First-principles data

crystal, space group, case, method, remark, result
Zr2Co5AlB2, P4/mbm, -, DFT-r2SCAN, -, resistivity–mean free path product along the worst axis 39.1 ×10⁻¹⁶ Ω m²; current spin polarization 67 %
BaCuScSeS2, Cmcm, -, DFT-r2SCAN, -, Cu NQCC (absolute value) 8.57 MHz; highest ν_NQR(Cu) 4.94 MHz; electric field gradient V_zz at Sc 0.98 ×10²¹ V/m²; electric field gradient asymmetry η at the scandium nucleus 0.19; Sc NQCC (absolute value) 5.19 MHz; highest ν_NQR(Sc) 1.11 MHz
AlPb2Zr5(101) slab, I4/mcm, 12.3-Å-thick slab, DFT-r2SCAN, -, average nearest-neighbor distance 2.884 angstrom; separation of the film's two opposite outermost atomic planes 11.17 angstrom; minimum distance between any two atoms 2.750 angstrom
Co3FeMnNi3, C2/m, -, DFT-PBEsol, -, theoretical band-gap energy 0.00 eV
B2C2Ca, Cmce, -, r2SCAN+rVV10, -, heat of formation -0.39 eV per atom
ZnRh2Te4, Fd-3m, -, r2SCAN+rVV10, -, electric field gradient V_zz at Zn 0.00 ×10²¹ V/m²; electric field gradient V_zz at Rh -5.48 ×10²¹ V/m²; electric field gradient asymmetry η at the rhodium nucleus 0.00; electric field gradient V_zz at Te 8.20 ×10²¹ V/m²; electric field gradient asymmetry η at the tellurium nucleus 0.00
cubic gallium monoarsenide, -, substitutional Sn on the Ga site neighboring Ga on the As site, DFT-HSE06, Ga_As–Sn_Ga(+1) can rearrange into a lower defect; another spin is within 0.1 eV, magnetic moment (q = +1) 2 μ_B
cubic K2O3Sn2, -, -, r2SCAN + SOC, -, intrinsic Seebeck coefficient at 900 K with DOS scattering 766 μV K⁻¹
ordered ZnSe0.75S0.25, P-43m, at T = 600 K, DFT-r2SCAN, -, phonon frequency below which 50% of the heat is carried 38 cm^-1; phonon frequency below which 90% of the heat is carried 91 cm^-1
AuLa2RhZn, P2_1/m, -, DFT-r2SCAN, -, interband contribution to ε_2 at 3 eV 15; interband contribution to ε_2 at 5 eV 7.1
YPdGa2, Cmcm, -, DFT-r2SCAN, -, width of the hyperbolic region 0.00 eV; avg. Im ε_inter for λ from 800 to 2500 nm 28
PbScAuSe3, P21/m, -, DFT-r2SCAN, -, reciprocal of the direction-averaged inverse hole effective mass 0.495 m₀
GeLa4S3, I4/mmm, -, r2SCAN+rVV10, -, modulus of elasticity in shear 44.6 GPa; Young's modulus 112 GPa; lateral contraction ratio ν 0.26; crystal density 5.64 g/cm^3; bulk modulus B 77.8 GPa; elastic anisotropy (universal index) 1.4
BaGa3In, I-4m2, "(001) biaxial strain, ε = +2%", DFT-HSE06, -, wavenumber of the lowest-lying optical phonon at the Brillouin zone centre (negative if imaginary) 42.41 cm^-1
ordered ZnTe0.25Se0.75, P-43m, -, DFT-r2SCAN, -, ⟨ε_static⟩ 9.8; mean energy ⟨ħω⟩ of the polar phonon modes 29 meV; mean phonon energy 18 meV
C5H4CuO4, P4_12_12, -, r2SCAN+rVV10, -, in-plane (ab) hole effective mass 14 m₀; hole effective mass along c 14 m₀